Formula, Space group, Theory, Result
TiZrHf₂S₈, P4̄2m, MACE-MPA-0 (machine-learned potential), unit-cell volume 242.3 Å³; number of formula units Z 1
Ti12Al6CN5, P-31m, r2SCAN meta-GGA, unit-cell volume 317.1 Å³; number of atoms in the cell 24
C₆H₁₀HgO₂, P2₁/c, r²SCAN+rVV10, unit-cell volume 714.4 Å³; number of atoms in the cell 76
FeZr₃, P4/mmm, EAM (force field), unit-cell volume 76.78 Å³; number of formula units Z 1
Bi₄Pt₃Te₂, P31m, rev-vdW-DF2, unit-cell volume (9 atoms) 240.4 Å³; volume per atom 26.71 Å³
MnFe2B, Pnma, DFT (PBEsol), unit-cell volume (16 atoms) 146.4 Å³
FeTaScGe₂, C2/m, DFT (PBEsol), unit-cell volume (20 atoms) 308.0 Å³; volume per atom 15.40 Å³
Ge2Sc2Se5, P-3m1, rev-vdW-DF2, unit-cell volume 211.3 Å³; number of atoms in the cell 9
V₂O₅, Cmcm, rev-vdW-DF2, unit-cell volume (Z = 4) 406.3 Å³
MnTiSi₂, Pbam, r2SCAN meta-GGA, unit-cell volume 632.2 Å³; number of formula units Z 12
MnSrAsH, P4/nmm, r2SCAN meta-GGA, unit-cell volume (Z = 2) 153.0 Å³
Ga₄Zn₂Ba₃, P6̄2m, r2SCAN meta-GGA, unit-cell volume 258.4 Å³; number of atoms in the cell 9
rock-salt SnSe, Fm3̄m, r²SCAN+rVV10, unit-cell volume 214.2 Å³; number of formula units Z 4
BiBaNa₂H, P4/mmm, r2SCAN meta-GGA, unit-cell volume 138.7 Å³; number of formula units Z 1
ZrMnO₃, R3c, r²SCAN+U, unit-cell volume (hexagonal axes) 366.6 Å³; number of atoms in the cell 30; volume per atom 12.22 Å³
MnS, I4̄m2, DFT-LDA, unit-cell volume 74.33 Å³; number of formula units Z 2; volume per atom 18.58 Å³
WIr3Si4, Pmc21, r2SCAN meta-GGA, unit-cell volume 229.6 Å³; number of atoms in the cell 16
Al2B2N3As, P3m1, DFT (PBEsol), unit-cell volume 82.18 Å³; number of atoms in the cell 8
In₃Cu₄, I4/mmm, r2SCAN meta-GGA, unit-cell volume (Z = 2) 229.6 Å³
V₂Fe₂CoCdO₁₀, Pmn2₁, r2SCAN meta-GGA, unit-cell volume 418.9 Å³; number of atoms in the cell 32
Co₂CuO₄, Fd3̄m, DFT (PBEsol), unit-cell volume (Z = 8) 513.2 Å³
C₁₀H₁₂Cl₂AgN₄O₂, P1̄, r²SCAN+D3(BJ)-ATM, unit-cell volume 323.9 Å³; number of formula units Z 1
AlLiCa, P6̄2m, DFT-LDA, unit-cell volume (9 atoms) 212.5 Å³
HfNiBi₂O₆, Pc, HSE06+D3, unit-cell volume (20 atoms) 260.4 Å³; volume per atom 13.02 Å³
InPdZrLi, F4̄3m, BLYP+SOC, unit-cell volume 293.6 Å³; number of formula units Z 4; volume per atom 18.35 Å³
SbNbO4, Pna21, DFT (PBEsol), unit-cell volume 322.5 Å³; number of atoms in the cell 24
Cu2Al3, I4/mmm, DFT (PBEsol), unit-cell volume 137.1 Å³; number of formula units Z 2
AlTaZr₄, Amm2, r2SCAN meta-GGA, unit-cell volume 250.5 Å³; number of formula units Z 2
SnInK₃, Cmc2₁, r²SCAN+rVV10, unit-cell volume (Z = 8) 1669 Å³
Na2CuO2, Immm, SevenNet-l3i5 (machine-learned potential), unit-cell volume 134.1 Å³; number of atoms in the cell 10; volume per atom 13.41 Å³
SnZrS₄, P2/m, PBE+D3(BJ), unit-cell volume 133.8 Å³; number of formula units Z 1
VNbC, P3m1, PET-OMat-S (machine-learned potential), unit-cell volume 37.88 Å³; number of atoms in the cell 3